Q: What does rVV10 give for Ge1 O4 Sn2 Zn1 [Pm]?
A: The hole mass (harmonic mean over directions) is 0.621 m_e.

Q: What does WC give for Ge1 Nb1 Rh1 [F-43m]?
A: The hole mass (harmonic mean over directions) is 0.401 m_e.

Q: What does r2SCAN+SOC give for Hg2 S6 Sn1 Zn3 [P1] (remark: doubtful)?
A: The hole mass (harmonic mean over directions) is 1.551 m_e.

Q: What does GGA-PBEsol give for Hg2Cd5S7 [I-4m2]?
A: The hole mass (harmonic mean over directions) is 0.208 m_e, the shear modulus (Hill average) is 17.14 GPa, the Young's modulus (Hill average) is 47.01 GPa, the elastic constant C11 is 90.20 GPa and the elastic constant C12 is 38.54 GPa.

Task: estimate the GGA-PBEsol result for Al3 As4 In2 P1 [Cm].
Answer: hole mass (harmonic mean over directions) 0.358 m_e, shear modulus (Hill average) 34.92 GPa, Young's modulus (Hill average) 89.38 GPa, Poisson's ratio (Hill average) 0.280 and Vickers hardness (empirical estimate) 5.272 GPa

Q: What does LDA give for Cd1 S3 Se3 Zn5 [R3] (superlattice, 1/1 stacking)?
A: The hole mass (harmonic mean over directions) is 0.275 m_e.

Q: What does GLLB-SC give for S9 Sb2 Si3 [P63/m] (biaxial ε∥ = +2%, (0001) plane)?
A: The hole mass (harmonic mean over directions) is 2.355 m_e.

Q: What does mBJ give for S4 Se4 Si1 Sn3 [P2/m] (+1.5% biaxial strain in (100), no Poisson relaxation)?
A: The hole mass (harmonic mean over directions) is 1.550 m_e.

Q: What does GGA-PBEsol give for Al4 Ga1 N8 Sc3 [Cm] (biaxial ε∥ = +2%, (010) plane)?
A: The hole mass (harmonic mean over directions) is 1.179 m_e, the energy relative to the unstrained cell is 8.205 meV/atom and the mean in-plane stress, positive in tension is 5.754 GPa.

Task: estimate the r²SCAN result for Hg1 In1 P1 Se1 [R3m] (remark: doubtful: the gap is so narrow that the bands may be inverted).
Answer: hole mass (harmonic mean over directions) 0.081 m_e

Task: estimate the r2SCAN+rVV10 result for Ba1 In2 O4 [R-3m] (remark: doubtful).
Answer: hole mass (harmonic mean over directions) 2.643 m_e

Q: What does LMBJ give for Cd2 Mg3 Te6 Zn1 [P3m1]?
A: The hole mass (harmonic mean over directions) is 0.503 m_e.

Q: What does GGA-PBEsol give for Ba2 Cr1 Nb1 O6 [Fm-3m] (ε_[111] = -1.6%, uniaxial) (remark: not the ground state; doubtful)?
A: The hole mass (harmonic mean over directions) is 2.757 m_e.

Task: estimate the MS0 result for LiSbSe2 [R-3m].
Answer: hole mass (harmonic mean over directions) 0.735 m_e

Task: estimate the HLE16 result for I6 In1 K2 Tl3 [C2] (remark: doubtful).
Answer: hole mass (harmonic mean over directions) 1.332 m_e

Q: What does HSE12 give for Cd4 S1 Se2 Te1 [Amm2]?
A: The hole mass (harmonic mean over directions) is 0.299 m_e.

Q: What does GGA-PBEsol give for Al5P4As [I-4m2]?
A: The hole mass (harmonic mean over directions) is 0.342 m_e, the shear modulus (Hill average) is 44.38 GPa, the Young's modulus (Hill average) is 113.2 GPa, the elastic constant C11 is 152.2 GPa and the elastic constant C12 is 35.82 GPa.

Task: estimate the SOGGA result for HgIn2PbCl4 [C2/m].
Answer: hole mass (harmonic mean over directions) 0.468 m_e

Task: estimate the r²SCAN result for Al4 Bi3 Sb1 [P-43m].
Answer: hole mass (harmonic mean over directions) 0.075 m_e

Q: What does HSE06+D3(BJ) give for Br1 Cl1 Hg3 Sb2 [P1]?
A: The hole mass (harmonic mean over directions) is 0.156 m_e.

Task: estimate the GGA-PBEsol result for LaZrNO2 [Pmma] (on the lattice of LaTiNO2) (remark: doubtful).
Answer: hole mass (harmonic mean over directions) 0.521 m_e

Task: estimate the optB88-vdW result for Mo1 Se6 W2 [P-6m2] (at p = 2 GPa).
Answer: hole mass (harmonic mean over directions) 0.876 m_e

Q: What does GGA-PBEsol give for InZnF3 [Pm-3m]?
A: The hole mass (harmonic mean over directions) is 1.461 m_e, the shear modulus (Hill average) is 28.61 GPa, the Young's modulus (Hill average) is 77.13 GPa, the elastic constant C11 is 124.0 GPa and the elastic constant C12 is 64.87 GPa.

Task: estimate the BEEF-vdW result for lithium ytterbium oxide [R-3m] (remark: 4f levels left out).
Answer: hole mass (harmonic mean over directions) 1.769 m_e, shear modulus (Hill average) 41.31 GPa, Young's modulus (Hill average) 107.8 GPa, elastic constant C11 254.0 GPa and elastic constant C12 71.58 GPa

Task: estimate the rSCAN result for stannous bromide [Pnma] (ε_[001] = -1.5%, uniaxial) (remark: doubtful).
Answer: hole mass (harmonic mean over directions) 0.805 m_e

Q: What does r2SCAN+rVV10 give for C20H10N4O2 [P-1] (at p = 4 GPa)?
A: The hole mass (harmonic mean over directions) is 2.292 m_e.

Task: estimate the GGA-PBEsol result for As1 Na2 Rb1 [Fm-3m].
Answer: hole mass (harmonic mean over directions) 0.159 m_e, shear modulus (Hill average) 10.92 GPa, Young's modulus (Hill average) 28.03 GPa, elastic constant C11 39.10 GPa and elastic constant C12 12.77 GPa

Q: What does GGA-PBEsol give for LiLa2NbO6 [R3]?
A: The hole mass (harmonic mean over directions) is 1.433 m_e.

Task: estimate the TM result for Ba1 Ca1 H1 N1 [P63mc] (remark: doubtful).
Answer: hole mass (harmonic mean over directions) 1.832 m_e

Task: estimate the HLE16 result for Au1 O4 Sb1 [C2/c] (remark: doubtful).
Answer: hole mass (harmonic mean over directions) 5.707 m_e

Task: estimate the GGA-PBEsol result for GeSi4 [Imm2].
Answer: hole mass (harmonic mean over directions) 0.194 m_e

Q: What does LAK give for aluminium tetraoxycarbide [Cmc21] (biaxial ε∥ = -1%, (001) plane) (remark: doubtful)?
A: The hole mass (harmonic mean over directions) is 5.265 m_e.